According to PBEsol+DMFT, MoNi9As2 (P4/mmm) (+2.4% biaxial strain in the (110) plane) has a largest persistent d-electron local moment in the paramagnet of 0.294 μB, a highest instantaneous on-site magnetic moment of the d electrons of 1.804 μB and a quasiparticle mass renormalization of 1.515.
At the PBEsol+DMFT level, RhCo2Ni (Pmm2, no. 25) (-0.75% equibiaxial strain in (001)) shows a largest persistent d-electron local moment in the paramagnet of 0.875 μB, a highest instantaneous on-site magnetic moment of the d electrons of 1.660 μB and a quasiparticle mass renormalization of 2.139.